Simulation summary

When Sb substituting for Te (SbTe) in alpha-TeO2 [P4_12_12] is calculated with HSE06, the transition level above valence band (+1/-1) is 1.20 eV and the transition level below conduction band (+1/-1) is 2.96 eV. We ran r2SCAN on FeGa3 [P4_2/mnm] (-1.5% [100] uniaxial strain) and found that its calculated band gap is 0.61 eV.